Q: What does MS0 give for CdGeTeO6 (P-31c, No. 163) (remark: doubtful)?
A: The hole mass (harmonic mean over directions) is 1.095 m_e.

Q: What does DFT (LDA) give for HgZn4Te5 (P3m1, No. 156)?
A: The hole mass (harmonic mean over directions) is 0.201 m_e.

Task: estimate the SCAN+rVV10 result for a 2D sheet of Sn4Se3Te (+0.75% biaxial strain in its plane).
Answer: hole mass (harmonic mean over directions) 0.205 m_e

Task: estimate the DFT (LDA) result for Ga4TeSe3 (P63mc) (+1.5% uniaxial strain along [1-100], other dimensions held) (remark: doubtful: the gap is so narrow that the bands may be inverted).
Answer: hole mass (harmonic mean over directions) 0.095 m_e

Task: estimate the DFT (LDA) result for NaSc2SbO6 (R3) (remark: doubtful).
Answer: hole mass (harmonic mean over directions) 4.486 m_e

Q: What does DFT (LDA) give for Mg3TeSe2 (Immm, No. 71)?
A: The hole mass (harmonic mean over directions) is 0.459 m_e and the median energy of the optical transitions is 4.817 eV.

Task: estimate the r2SCAN+D3(BJ) result for OsHBr6 (C2/m, No. 12).
Answer: hole mass (harmonic mean over directions) 1.649 m_e and largest spin moment on one atom 1.666 μB

Task: estimate the SCAN result for Ga4P2AsSb (Pmm2).
Answer: hole mass (harmonic mean over directions) 0.133 m_e

Q: What does DFT-PBEsol give for Li2CrBr5 (Cm) (remark: doubtful)?
A: The hole mass (harmonic mean over directions) is 3.795 m_e.

Q: What does vdW-DF2 give for GaAl2NP2 (Imm2) (remark: doubtful)?
A: The hole mass (harmonic mean over directions) is 0.602 m_e.

Q: What does mBJ give for H6InGaN2F6 (Cm, No. 8) (+2% biaxial strain in the (001) plane, other dimensions held) (remark: doubtful)?
A: The hole mass (harmonic mean over directions) is 5.545 m_e.

Q: What does DFT (LDA) give for CsSrBi (P4/nmm, No. 129) (remark: doubtful)?
A: The hole mass (harmonic mean over directions) is 0.787 m_e.

Task: estimate the r2SCAN+rVV10 result for Cd3Mg3S2Se4 (P3m1) (-3% uniaxial strain along [11-20]).
Answer: hole mass (harmonic mean over directions) 0.504 m_e

Q: What does HLE17 give for Mg2ZrGeO6 (R3, No. 146) (remark: doubtful)?
A: The hole mass (harmonic mean over directions) is 3.214 m_e.

Task: estimate the DFT-PBEsol result for YLuV2O8 (I-4m2) (remark: doubtful).
Answer: hole mass (harmonic mean over directions) 5.007 m_e

Task: estimate the HLE17 result for C5N4 (R3c, No. 161) (remark: doubtful).
Answer: hole mass (harmonic mean over directions) 4.040 m_e